DFT results

Within r²SCAN+rVV10, amorphous Si0.52Al0.28B0.2O1.76 (remark: a learned potential made the glass) is found to have a k_min(300 K) in the Cahill-Pohl model of 1.1 W m⁻¹ K⁻¹, a high-temperature minimum thermal conductivity (Cahill model) of 1.3 W m⁻¹ K⁻¹, a P-wave velocity VP of 5.95 km s⁻¹ and a transverse elastic wave velocity of 3.49 km s⁻¹.
Rb2UCl4F2 in #12 was studied in r²SCAN+U shifted to the HSE06 gap, where its n∞ equals 1.63, its ε∞ equals 2.66, its index of refraction at 589 nm equals 1.65, its static electronic birefringence equals 0.073, its optical anisotropy Δn (589 nm) equals 0.081 and its Abbe no. equals 47.
MgSeO4 in #82 was studied in r²SCAN+D3(BJ), where its cell volume per atom equals 17.7 Å^3/atom.
Within r2SCAN, Sc2Pd5Au in #55 is found to have a single-crystal elastic constant C44 of 90.9 GPa, a single-crystal elastic constant C55 of 91.2 GPa and a single-crystal elastic constant C66 of 54.9 GPa.